DFT results

- LiCdPaS4 in Imma: DFT (r2SCAN) field gradient Vzz (Li) -0.063 ×10²¹ V/m², field gradient's asymmetry (Li) 0.18, quadrupole coupling size (Li) 0.061 MHz, highest NQR line (Li) 0.031 MHz, field gradient Vzz (Cd) 7.19 ×10²¹ V/m², field gradient's asymmetry (Cd) 0.04
- delafossite CuAlO2 in R-3m, Al on Cu's site: r2SCAN with HSE06 band edges emission width at 300 K (hole capture at charge 0) 0.38 eV
- NbSe2Br2 in C2/m, at a temperature of 300 K: r2SCAN+rVV10 lattice thermal conductivity (a) 3.9 W/(m K), lattice thermal conductivity (b) 6.1 W/(m K), lattice thermal conductivity (c) 1.2 W/(m K)
- V3OF11 in P-1: r2SCAN+U+rVV10 field gradient Vzz (O) -3.90 ×10²¹ V/m², field gradient's asymmetry (O) 0.47, quadrupole coupling size (O) 2.42 MHz, highest NQR line (O) 0.698 MHz
- Ti6Ga2O in Fm-3m: DFT (r2SCAN) (remark: without LO-TO splitting) highest zone-center phonon frequency 497 cm⁻¹
- CuAuIn2Te4 in I-42m: r2SCAN+rVV10 mean phonon frequency 108 cm-1, Debye temperature of the mean phonon frequency 207 K, widest phonon gap 8 cm-1, zero point energy 20.1 meV/atom, isochoric specific heat at 298 K 0.194 J/(g K)
- Na3Li3TePo2 in Imm2: HISS+SOC theoretical smallest direct gap 2.124 eV
- DyVO4 in I4_1/a, at a temperature of 600 K: DFT (r2SCAN) median free path (heat carriers) 15 nm, median speed (heat carriers) 2.9 km/s, median lifetime (heat carriers) 4.1 ps
- Rb2Ni2TeO6 in C2/m: r2SCAN+U highest phonon frequency 657 cm-1, highest longitudinal phonon frequency at gamma 657 cm-1, mean phonon frequency 321 cm-1, Debye temperature of the mean phonon frequency 615 K, widest phonon gap 34 cm-1, zero point energy 59.6 meV/atom
- NaTi2Cl6 in C2/m: r2SCAN+U site moments (Ti) 1.20 μB
- Ba2MgZn4Ga3 in P-4m2: DFT (r2SCAN) site moments (Mg) 0.04 μB
- C16H14O6 in Pba2: r2SCAN+rVV10 energy above hull 246 meV/atom, cohesive energy 5.12 eV/atom, density 1.58 g/cm³
- CaSi2O5 in P-1, Al on Si's site, site 1a at 0 0 0: r2SCAN with HSE06 band edges (remark: further charges may be stable) emission width at 300 K (electron capture at charge 0) 0.89 eV
- AmMoO4 in C2/c: hybrid DFT (HSE06) theoretical band gap 0.8 eV
- HfNiSi in P4/nmm: HISS bulk modulus 178 GPa
- Ba4InI2Br in P2/m: r2SCAN+rVV10 unscreened plasma energy of free electrons 1.87 eV, least unscreened plasma energy over polarisations 1.76 eV, lowest plasmon 10.06 eV, sunlight absorbed by an opaque piece 66 %, daylight through a 10 nm film 64 %, width of hyperbolic range 0.00 eV
- Ag3Sn2GeTe6 in C2/m: r2SCAN+rVV10 bulk modulus 61 GPa
- Ti3Nb2Co2 in C2/m: DFT (r2SCAN) field gradient Vzz (Nb) -2.50 ×10²¹ V/m², field gradient's asymmetry (Nb) 0.77, quadrupole coupling size (Nb) 19.4 MHz, highest NQR line (Nb) 3.07 MHz, field gradient Vzz (Co) -4.15 ×10²¹ V/m², field gradient's asymmetry (Co) 0.90
- MgRh2Ga5 in Immm: DFT (r2SCAN) nearest neighbours (Rh–Ga) 2.48 Å, nearest neighbours (Mg–Rh) 2.86 Å
- HoAsO4 in I41/amd, Cl on O's site: r2SCAN with HSE06 band edges emission width at 300 K (hole capture at charge -1) 0.72 eV
- CoPdSn4 in P4/mmm: HSE03 volume 21 Å³ per atom
- Ir2Si in Fm-3m: vdW-DF3-opt1 formation energy -0.4 eV per atom
- Ge(SO3)2 in P21/c: DFT (r2SCAN) elastic constant (C44) 79.7 GPa, elastic constant (C55) 54.2 GPa, elastic constant (C66) 27.0 GPa, elastic constant (C15) 8.2 GPa, elastic constant (C25) 2.8 GPa, elastic constant (C35) 1.8 GPa
- TiV2Mo5 in I4/mmm: DFT (r2SCAN) plasma frequency 7.49 eV, rms Fermi velocity 6.93 ×10⁵ m/s, resistivity times mean free path 6.49 ×10⁻¹⁶ Ω m², lowest plasma frequency 7.47 eV, highest plasma frequency 7.52 eV, resistivity times mean free path along best axis 6.42 ×10⁻¹⁶ Ω m²
- Sr3ErRhO6 in R-3c: DFT (r2SCAN) rms displacement along one axis at 0 K (Sr) 0.038 Å, rms displacement along one axis at 0 K (Er) 0.029 Å, rms displacement along one axis at 0 K (Rh) 0.029 Å, rms displacement along one axis at 0 K (O) 0.056 Å
- Sc4RhPt3 in P4/mmm: DFT (r2SCAN) permittivity at 633 nm (ε1) -7.5, permittivity at 633 nm (ε2) 7.4
- Tl3NpSb3S8 in R-3m: r2SCAN+rVV10 electron mass (in the ab plane) 0.21 m_e, electron mass (along c) 0.22 m_e
- Nb2V3Ge in R-3m: DFT (r2SCAN) states at the Fermi level 0.92 per eV per atom
- Fe2MnGe (111) surface in P4/mmm, Fe2MnGe termination above Fe2MnGe: DFT (r2SCAN) surface energy 1.8 J/m²
- K2NiAs2 in Cmcm: r2SCAN+SOC (remark: The undoped crystal's own electrons and holes change the coefficient by 10 μV/K or more up to 10¹⁸ per cm³ at 300 K, up to 10²⁰ at 600 K and up to 10²⁰ at 900 K, and the second set's often at heavier doping and lower temperature too. Those values, of which some even have their sign reversed, hang on the gap, and on giving electrons and holes the same relaxation time. r2SCAN usually makes a gap too narrow. HSE06 gives these bands a gap of 1.41 eV) undoped Seebeck coefficient with scattering by density of states (300 K) -593 μV/K, undoped Seebeck coefficient with scattering by density of states (600 K) -274 μV/K, undoped Seebeck coefficient with scattering by density of states (900 K) -155 μV/K
- TiGeSi2O8 in Pm: GW (G0W0 from r2SCAN) theoretical smallest direct gap 3.560 eV
- PdP2S6 in C2, two-dimensional structure, number of layers: 3: r2SCAN+D3(BJ) cleavage energy 0.3 J/m²